PBEsol+DMFT run on Mn-Co-Al compound Mn2CoAl in F-43m, cubic, -1.5% biaxial strain in the (110) plane finished: calculated Eg = 0.00 eV
r2SCAN+rVV10 with HSE06 band edges run on P-421c Pd4Se(100) on Fm-3m Li2S(110) (remark: this method failed a lab check: a barrier's change between two metals on one substrate) finished: Ec − EF at the interface = 1.88 eV, EF − Ev at the interface = 2.44 eV
r2SCAN meta-GGA run on ZnAlBS4 in I-4, tetragonal finished: specific heat capacity at constant volume cV (T = 298 K) = 0.606 J/g·K
r2SCAN meta-GGA run on NaCl-type MgTe finished: VRH Poisson's ratio = 0.224, isotropic aggregate VP = 4.474 km s⁻¹, vt (polycrystal) = 2.669 km s⁻¹, ΘD (elastic) = 295.9 K
MACE-MPA-0 (machine-learned potential) run on TlRbLi2Se2 in P4mm finished: compression modulus = 20 GPa
r2SCAN+rVV10 shifted to the HSE06 gap run on RbMnAlTe3 in Cmcm finished: refractive index at 589 nm for light polarized along a = 2.77, refractive index nb at 589 nm = 2.58, refractive index along the c axis at 589 nm = 2.88
r2SCAN+U run on SrMgFe(PO4)2 in P-1, triclinic finished: shear modulus G = 41.5 GPa, Young's modulus = 108 GPa, lateral contraction ratio ν = 0.30, density = 3.84 g/cm³, K = 86.4 GPa, Ranganathan–Ostoja-Starzewski anisotropy index = 0.72
r2SCAN meta-GGA run on titanium tantalum silicide (TiTaSi2) in P2/m, monoclinic finished: mean atomic volume = 15.3 Å³/atom
r2SCAN meta-GGA run on Ni2ZrGe in Cmcm finished: C_abs/V of a small sphere in water (400–700 nm) = 14 μm²/μm³, C_abs/V of a small sphere in water (700–1350 nm) = 4.3 μm²/μm³
r2SCAN+U ΔSCF, scaled to measurement run on BaSrHfSnO6 in F-43m, cubic finished: predicted lowest Ce³⁺ 4f → 5d excitation energy = 4.24 eV
r2SCAN meta-GGA run on hafnium titanium carbide (Hf2TiC2) in C2/m, monoclinic, (20-1) surface plane finished: work function = 3.89 eV
TM run on Fe3CoPt2Ni2 in Pmmm finished: mean density of states in a window of roughly ±0.2 eV centred on EF = 0.603 states/eV per atom, spin polarization near EF = -41.76 %, maximum local spin moment = 2.877 μB
r2SCAN+rVV10 run on BTe in Fmm2, orthorhombic, +2.25% shear strain between [010] and [100] (remark: doubtful) finished: effective mass of electrons = 0.36 m_e
r2SCAN meta-GGA run on ZnIn3 in R-3m finished: R(450 nm) = 86 %, R(550 nm) = 85 %, R(633 nm) = 79 %, R(650 nm) = 78 %
r2SCAN+rVV10 run on Ag5PO4 in I-4, tetragonal finished: enthalpy of formation = -0.87 eV per atom
r2SCAN meta-GGA run on iridium aluminum boride (Ir4AlB3) in Pmmm, orthorhombic finished: calculated band gap with SOC = 0.00 eV
r2SCAN meta-GGA run on calcium rhodium silicide (Ca2Rh3Si) in P63/mmc, hexagonal finished: enthalpy of formation = -0.67 eV per atom
r2SCAN meta-GGA run on magnesium hafnium niobium nitride (Mg4HfNb3N8) in R-3m, rhombohedral finished: L* value = 49, a* = -5, CIE b* = -23, CIELAB chroma C* = 24
r2SCAN+U run on Co2TeO6 in P42/mnm, at 300 K finished: κph = 43 W/mK, lattice thermal conductivity without isotope scattering = 44 W/mK, polycrystalline lattice thermal conductivity (100 nm grain size) = 21 W/mK, phonon thermal diffusivity = 15 mm²/s, volumetric heat capacity at constant volume = 2.92 MJ/(m³ K), specific-heat-weighted anharmonic phonon linewidth in percent of frequency = 0.48
rSCAN run on GaB2NP2 in P3m1, on the lattice of GaB2NAs2 finished: calculated lowest direct band-gap energy E_dir = 0.856 eV
r2SCAN meta-GGA run on Co-Ir-Ga compound CoIr6Ga5 in Immm, orthorhombic finished: Co-3d N(EF) per eV per Co atom = 0.26, Ir-5d N(EF) per eV per Ir atom = 0.18, Ga-4s N(EF) per eV per Ga atom = 0.010, Ga-4p N(EF) per eV per Ga atom = 0.047
r2SCAN+rVV10 run on Cs2OsBrCl5 in I4mm, tetragonal finished: distance between the nearest osmium and chlorine atoms = 2.34 Å, distance between the nearest osmium and bromine atoms = 2.50 Å, distance between the nearest cesium and chlorine atoms = 3.61 Å
r2SCAN meta-GGA run on Hf-Ni-Ir-Pt compound HfNiIrPt in Pmmm, orthorhombic (remark: metallic, and in good metals electrons carry most of the heat) finished: B/G = 1.92, P-wave velocity VP = 4.86 km s⁻¹, shear wave velocity = 2.69 km s⁻¹, average speed of sound = 3.00 km s⁻¹, ΘD = 364 K, glass limit of κ_lat = 0.95 W/mK
DFT (PBEsol) run on lead copper fluoride (PbCuF4) in C2/m, monoclinic, (010) surface plane, 5.7 Å film (remark: doubtful: the cells may differ in a second way, such as a distortion that only some of them made, so their differences needn't come from the stated change) finished: surface ionization energy = 6.75 eV